Calculated properties

Q: What does r2SCAN+rVV10 give for AgBiBr4 (space group P2/m)?
A: The calculated energy band gap is 1.7 eV.

Task: estimate the CAM-B3LYP result for AgBa2O4Sc (space group P4/mmm).
Answer: calculated energy band gap 6.3 eV